- tetragonal Y2Pd2In (P4/mbm): optPBE-vdW DOS within ~0.4 eV of EF 0.601 states/eV per atom
- tetragonal Nb6WZn (I4/mmm), neutral W monovacancy, 32-atom supercell: r2SCAN+SOC DOS within ~0.4 eV of EF 0.989 states/eV per atom
- tetragonal YCu2Ga2 (I4/mmm): GGA-PBEsol DOS within ~0.4 eV of EF 0.482 states/eV per atom
- cubic PtSi2 (Fm-3m): HSE06 DOS within ~0.4 eV of EF 0.215 states/eV per atom
- NaCl-type GaTe, Si at the Ga position, 1 out of 27: HSE06 (remark: doubtful) DOS within ~0.4 eV of EF 0.435 states/eV per atom
- Hf6MnSn2 (P-62m): HSE06 DOS within ~0.4 eV of EF 0.631 states/eV per atom
- monoclinic SnPt2MoS8 (P2/m), constrained to the SnPt2MoSe8 lattice: r2SCAN+rVV10 DOS within ~0.4 eV of EF 0.304 states/eV per atom
- orthorhombic Pd5Si (Cmcm): vdW-DF-cx DOS within ~0.4 eV of EF 0.700 states/eV per atom
- orthorhombic YAuGe (Cmcm): HSE06 DOS within ~0.4 eV of EF 0.307 states/eV per atom
- monoclinic Al6N4PSb (Cm), neutral Al monovacancy (site 1 of 6), 24-atom supercell: r2SCAN+SOC DOS within ~0.4 eV of EF 0.052 states/eV per atom
- NiB (Cmcm), C substituting for B, 25% C: r²SCAN DOS within ~0.4 eV of EF 0.398 states/eV per atom
- tetragonal Ta3Mo (P4/mmm): vdW-DF3-opt1 DOS within ~0.4 eV of EF 1.112 states/eV per atom